Simulation summary

crystal, symmetry, theory, remark, result
Nb3Ru5B2, P4/mbm, r2SCAN + SOC, "The undoped crystal's own electrons and holes change the coefficient by 10 μV/K or more up to 10²¹ per cm³ at 300 K, up to 10²¹ at 600 K and up to 10²¹ at 900 K, and the second set's often at heavier doping and lower temperature too. Those values hang on the overlap, and on giving electrons and holes the same relaxation time. r2SCAN can close a real gap", ni(300 K) 5.6e+21 cm⁻³; ni(600 K) 5.7e+21 cm⁻³; ni(900 K) 5.8e+21 cm⁻³
amorphous Al59Li34Si7 oxide, -, r2SCAN+rVV10, a learned potential made the glass, Cahill-Pohl minimum thermal conductivity at 300 K 1.3 W/m-K; high-temperature k_min from the Cahill model 1.7 W/m-K; vL 7.21 km s⁻¹; shear sound velocity 4.09 km s⁻¹
Al2SiTe, I-42d, HSE06 + SOC, -, intrinsic conductivity normalised by the relaxation time τ at 900 K 0.0010 ×10¹⁸ per Ω m s
C13H9ClOS, P21, r2SCAN+rVV10, -, E_form -0.04 eV/atom
FeCo4, C2/m, r²SCAN, -, imaginary part of the dielectric constant due to interband transitions at 3 eV 18; imaginary part of the dielectric constant due to interband transitions at 5 eV 4.7
Y3Mg3CuAuZn, P-6, r²SCAN, -, single-crystal elastic constant C11 95.6 GPa; single-crystal elastic constant C12 42.4 GPa; single-crystal elastic constant C13 57.6 GPa; single-crystal elastic constant C33 85.7 GPa; single-crystal elastic constant C44 47.3 GPa
Tl2SrNpF8, Pmmm, HSE, -, calculated bandgap energy 3.46 eV
Ti3AlO, Cmcm, r²SCAN, -, volume-normalized absorption cross section of a small nanosphere in water (400–700 nm) 15 μm²/μm³; volume-normalized absorption cross section of a small nanosphere in water (700–1350 nm) 5.8 μm²/μm³